orthorhombic Sc5SbAs4 (Immm) / PBEsol+SOC / calculated band gap E_g: 0.00 eV
tetragonal Mg2SeTe (I-42d) / HSE / calculated band gap E_g: 3.22 eV
orthorhombic TlBa2LaCu2O7 (Pmm2) / r²SCAN+U / calculated band gap E_g: 1.05 eV
trigonal Mg2Hg2Se3Te (P3m1), (0001) in-plane biaxial strain of -1% / HSEsol / calculated band gap E_g: 0.80 eV
monoclinic Co2Sb2O5 (P2_1/c) / r²SCAN+U+rVV10 / calculated band gap E_g: 2.02 eV
CuZn2AlTe4 (I-42m) / HSE / calculated band gap E_g: 2.26 eV
rhombohedral KSr2InBr6 (R3) / HSE / calculated band gap E_g: 4.27 eV
monoclinic KSb5S8 (Pc), structure from r2SCAN with the rVV10 vdW correction / B3LYP (remark: it relaxed far from the starting structure) / calculated band gap E_g: 2.64 eV [observed: optical gap = 1.82 eV (crystalline)]
trigonal NiAgSn6 (P-3) / GGA-PBEsol / calculated band gap E_g: 0.00 eV
monoclinic Na2Ag2MnCl6 (C2/m) / HSE / calculated band gap E_g: 4.04 eV
SrSnWO6 (P-31c) / HSE / calculated band gap E_g: 4.09 eV
triclinic KFe2Cl6 (P-1) / r²SCAN+U+rVV10 / calculated band gap E_g: 1.32 eV
triclinic TlUH2Cl8 (P-1) / r²SCAN+rVV10 / calculated band gap E_g: 1.69 eV
monoclinic CePtBr6 (C2/m) / r²SCAN+rVV10 / calculated band gap E_g: 0.51 eV
tetragonal Cd(BH4)2 (P4_2nm) / HSE / calculated band gap E_g: 5.16 eV
SrSiO3 (Pm-3m), +3% uniaxial strain along [110], other dimensions held / vdW-DF-cx / calculated band gap E_g: 2.51 eV
orthorhombic Ca3Ag2Ga (Cmmm) / HSE / calculated band gap E_g: 0.00 eV
monoclinic Ge2SeTe (0 1 0) (Cm), slab thickness = 4.0 Å / GW (G0W0 from PBE) / calculated band gap E_g: 1.73 eV
orthorhombic Ca2RhCu (Amm2) / r²SCAN / calculated band gap E_g: 0.00 eV
tetragonal CuHg2AlSe4 (I-4) / HSE / calculated band gap E_g: 0.88 eV
Sn5GeSi3C3 (Cm), -1% biaxial strain in the (010) plane / PBEsol+D3(BJ) / calculated band gap E_g: 0.00 eV
TiIr (P4/mmm), +1.8% shear strain between [001] and [100] / HSE12s+SOC / calculated band gap E_g: 0.00 eV [observed: unstrained TiIr (phase not stated): band gap = 0 eV (a metal, no gap)]
Mg7GaV8O16 (P-1) / HSE / calculated band gap E_g: 0.81 eV
inverse spinel MgGa2O4 (P4_122) / HSE / calculated band gap E_g: 4.76 eV